First-principles data

r2SCAN gives LaAgIn2 (Cmcm) an interband ε2 (0.5 eV) of 29, an interband ε2 (0.75 eV) of 41, an interband ε2 (1 eV) of 33, an interband ε2 (1.25 eV) of 32, an interband ε2 (1.5 eV) of 32 and an interband ε2 (2 eV) of 24. r2SCAN gives NbWPtCu (Pmm2) (at 4 GPa) a volume of 15 Å³ per atom. r2SCAN gives Ir3SrBa2O12 (Cm) an electrons per atom (filled shells, Ba 5p) of 5.9, a band centre from the Fermi level (filled shells, Ba 5p) of -11.64 eV, an electrons per atom (filled shells, Ir 5d) of 6.1, a band centre from the Fermi level (filled shells, Ir 5d) of -4.92 eV, an electrons per atom (filled shells, O 2p) of 4.9 and a band centre from the Fermi level (filled shells, O 2p) of -3.50 eV. r2SCAN gives Au10Cu2La (Fmmm) a mean Bader basin volume (La) of 20.5 Å³, a mean Bader basin volume (Cu) of 11.4 Å³ and a mean Bader basin volume (Au) of 19.4 Å³.